First-principles data

CsRbSrH4 (Cmcm) by SCAN+rVV10 => cell volume V 690.1 Å³, number of formula units Z 4
Al2TeSe (R3m) by PET-OMAD-S+D3(BJ) (machine-learned potential) => unit-cell volume (hexagonal axes) 622.8 Å³, number of atoms in the cell 24
monoclinic promethium(III) oxide (Pm2O3) (C2/m, No. 12) by r²SCAN => volume of the conventional unit cell (30 atoms) 460.5 Å³
tetragonal YAgNiB2C (I-4m2, No. 119) by N12 => unit cell volume (Z = 2) 142.9 Å³
ScRhNi2 (P4/mmm) by HSE06 (remark: doubtful: it relaxed to a cell whose proportions differ from the given one's by over 8%) => unit-cell volume (4 atoms) 55.42 Å³, volume per atom 13.86 Å³
monoclinic VPt2Pd (P21/m, No. 11) by PBE => volume of the conventional unit cell (16 atoms) 237.8 Å³
tetragonal TiVO4 (I-4m2, No. 119) by CHGNet 0.3.0 (machine-learned potential) => volume of the unit cell 139.8 Å³, number of formula units Z 2
cubic CdMnAu2 (Fm-3m, No. 225) by PBEsol => unit cell volume 271.7 Å³, number of atoms in the cell 16, volume per atom 16.98 Å³
PbTa2O6 (R3m) by r²SCAN => conventional cell volume (hexagonal axes, 27 atoms) 375.8 Å³, volume per atom 13.92 Å³
Ba2AuGa7 (P4mm) by r²SCAN => unit cell volume 224.9 Å³, number of atoms in the cell 10, volume per atom 22.49 Å³
triclinic CaBi2F12 (P-1, No. 2) by r2SCAN+rVV10 => unit-cell volume (Z = 1) 220.5 Å³
hexagonal V4HfSiN2 (P-6m2, No. 187) by PBEsol => volume of the unit cell 95.30 Å³, number of atoms in the cell 8, volume per atom 11.91 Å³
orthorhombic Ba2SiSe4 (Pnma, No. 62) by HSEsol => unit cell volume 815.1 Å³, number of formula units Z 4
rhombohedral HfAs (R3m, No. 160) by OFR2 => unit cell volume (hexagonal axes) 232.9 Å³, number of atoms in the cell 12, volume per atom 19.41 Å³
rhombohedral Pd2Ni2Zn3 (R-3m, No. 166) by PBEsol => cell volume V (hexagonal axes, Z = 3) 265.7 Å³, volume per atom 12.65 Å³
monoclinic sulphur dioxide (SO2) (P21, No. 4) by SevenNet-l3i5+D3(BJ) (machine-learned potential) (remark: doubtful: it relaxed to a cell whose proportions differ from the given one's by over 8%) => cell volume V (6 atoms) 104.8 Å³, volume per atom 17.46 Å³